Within r2SCAN, ScSb2 (space group Pnma) is found to have a field gradient Vzz (Sc) of 0.67 ×10²¹ V/m², a field gradient's asymmetry (Sc) of 0.72, a quadrupole coupling size (Sc) of 3.55 MHz and a highest NQR line (Sc) of 0.719 MHz.
Within r²SCAN+U, orthorhombic Cu4 O6 Si1 (space group C222, #21) is found to have a largest atomic moment of 0.67 μB, a magnetisation of 0.00 T and a lead of parallel spins over the best other order of -24 meV per magnetic atom.
Within r2SCAN, Sc3Au (space group Pnma) is found to have a nearest neighbours (Sc–Au) of 2.66 Å.
monoclinic Cu2 K2 S4 Zr1 (space group C2/m, #12) was studied in r2SCAN, where its volume equals 20.7 Å³/atom.
hexagonal Ca3 In3 Ni1 Sn2 (space group P-62m, #189) was studied in r2SCAN, where its colour CIELAB (L*) equals 80, its colour CIELAB (a*) equals 3, its colour CIELAB (b*) equals 5 and its colour CIELAB (C*) equals 6.
tetragonal Cs3 H5 Mg1 (space group I4/mcm, #140) was studied in r2SCAN, where its highest polar longitudinal frequency equals 1266 cm-1.
the orthorhombic Pt2Ge3(001)/cubic CdO(100) interface was studied in r²SCAN+rVV10, where its shortest distance across equals 1.88 Å and its interface dipole equals 1.18 eV.
Within r²SCAN+U+rVV10, rhombohedral NiSnF6·6H2O (space group R-3, #148) is found to have a mean Bader charge (Ni) of 1.44 e, a mean Bader charge (Sn) of 2.84 e, a mean Bader charge (O) of -1.24 e, a mean Bader charge (H) of 0.64 e and a mean Bader charge (F) of -0.76 e.
Tl3AsS3 (space group R3m) was studied in r²SCAN+rVV10, where its bulk over shear modulus equals 2.66, its longitudinal sound speed equals 2.35 km/s, its transverse sound speed equals 1.18 km/s, its mean sound speed equals 1.32 km/s, its Debye temperature equals 132 K and its minimum lattice thermal conductivity equals 0.29 W/(m K).
Within r2SCAN, cubic Co1 In1 Sn1 (space group F-43m, #216) is found to have a states at the Fermi level of 0.66 per eV per atom.
the IrZr/a-SiO2 interface was studied in r2SCAN (remark: a learned potential made the glass), where its effective work function equals 3.582 eV and its work function of the parted electrode equals 3.293 eV.
Within r2SCAN, tetragonal Sc1 Ti4 Zn5 (space group P4/mmm, #123) is found to have a bulk modulus of 108 GPa.